Calculated properties

Formula, Symmetry, Theory, Result
wurtzite-derived beryllium silicon nitride, -, r²SCAN, volume of the unit cell 133.3 Å³; number of atoms in the cell 16
ReWS4, Pm, PBE+D3(BJ), conventional cell volume 102.9 Å³; number of atoms in the cell 6; volume per atom 17.15 Å³
CoRhBaAs2, F222, PET-OMat-S (machine-learned potential), volume of the unit cell 420.2 Å³; number of formula units Z 4
Ta4ZnSnC2, P-6m2, GGA-PBEsol, volume of the conventional unit cell 117.7 Å³; number of formula units Z 1
TcSc3K3O8, R-3m, r²SCAN, "unit-cell volume (hexagonal axes, Z = 3) 642.1 Å³"
ZnAg2GeSe4, I-42m, HSE, unit cell volume 401.8 Å³; number of formula units Z 2
Zn3PtMg, Cmcm, r²SCAN, unit-cell volume 323.6 Å³; number of atoms in the cell 20; volume per atom 16.18 Å³
Sn2MgCaP4, I-4, r²SCAN, unit cell volume (Z = 2) 430.3 Å³
lithium hexafluoroniobate, Fm-3m, SCAN+rVV10, volume of the conventional unit cell (Z = 4) 462.0 Å³
yttrium aluminium monoclinic (YAM), -, r²SCAN, conventional cell volume 815.1 Å³; number of atoms in the cell 60
GaAl3BP5, Cm, r²SCAN, conventional cell volume 370.0 Å³; number of atoms in the cell 20; volume per atom 18.50 Å³
SnCdK2S4, I-4, r²SCAN+D3(BJ)-ATM, cell volume V 450.0 Å³; number of atoms in the cell 16; volume per atom 28.13 Å³